DFT results

Compound; Space group; Theory; ΔHf [eV per atom]
Pb2Sn2TiTa11; C2, No. 5; GGA-PBEsol; 0.0